First-principles data

According to GAM, TiRuPtAl [P4mm] has a N(E) within ~0.4 eV of E_F of 0.641 states/eV per atom.
According to DFT-PBEsol, ZrIrCuAl [F-43m] has a N(E) within ~0.4 eV of E_F of 0.609 states/eV per atom.
According to DFT-HSE06, a Bi substitutional on Sn in rhombohedral SnSbAs2 [No. 160] (doped with 25% bismuth) has a N(E) within ~0.4 eV of E_F of 0.304 states/eV per atom.
According to DFT-r2SCAN, neutral Sn on the Hf site in hexagonal Hf2Fe3Sn [No. 194] (36-atom supercell) has a N(E) within ~0.4 eV of E_F of 0.576 states/eV per atom, an electron spin polarization in an energy window around E_F of -3.48 %, a total magnetization of the cell of 31.83 μ_B and a largest atomic spin magnetic moment of 2.462 μ_B.
According to AM05, Sc6Sn2SiTe3 [C2/m] (at 0.5 GPa) has a N(E) within ~0.4 eV of E_F of 0.342 states/eV per atom.
At the DFT-HSE06 level, Ca substituting for Sr (12-fold site) in Sr9In3O2 [P-3m1] (1 in 18) shows a N(E) within ~0.4 eV of E_F of 0.574 states/eV per atom.
According to DFT-PBEsol, an Ag substitutional on Ir in tetragonal Ir4Cu [No. 87] (doped with 6.25% silver) has a N(E) within ~0.4 eV of E_F of 0.913 states/eV per atom.
According to rev-vdW-DF2, an In substitutional on Sn in cubic Pt7Sn [No. 225] (site fraction 1/4) has a N(E) within ~0.4 eV of E_F of 1.010 states/eV per atom.
At the r2SCAN+SOC level, monoclinic Hf2Ti4CN3 [No. 5] shows a N(E) within ~0.4 eV of E_F of 0.360 states/eV per atom and a ΔH_mix relative to HfTi2N2 (Immm) and HfTi2C2 (Immm) of -22.04 meV per atom.
According to DFT-r2SCAN, a Ta substitutional on Zr in tetragonal ZrIr2In [No. 123] (site fraction 1/8) has a N(E) within ~0.4 eV of E_F of 0.365 states/eV per atom.
According to r2SCAN+SOC, a Ti substitutional on Zr (site 3 of 3) in trigonal Zr10Ga6C [No. 162] (doped with 5% titanium) has a N(E) within ~0.4 eV of E_F of 0.751 states/eV per atom.
According to r2SCAN+SOC, an As substitutional on Si (site 3 of 5) in monoclinic Si5C [No. 10] (site fraction 1/20) has a N(E) within ~0.4 eV of E_F of 0.104 states/eV per atom.
According to DFT-HSE06, Ga2AsSb [P21] has a N(E) within ~0.4 eV of E_F of 0.332 states/eV per atom.
At the DFT-PBEsol level, BaBi3 [Pm-3m] (remark: doubtful) shows a N(E) within ~0.4 eV of E_F of 0.541 states/eV per atom.
At the DFT-r2SCAN level, monoclinic Ni2AuCu8 [No. 12] shows a N(E) within ~0.4 eV of E_F of 0.489 states/eV per atom.
At the OFR2 level, monoclinic ordered Sn0.4Ge0.6 [No. 8] shows a N(E) within ~0.4 eV of E_F of 0.086 states/eV per atom.